First-principles data

mBJ gives rhombohedral ScInN$_{2}$ (#166) (at a pressure of 8 GPa) a computed band-gap energy of 2.8 eV.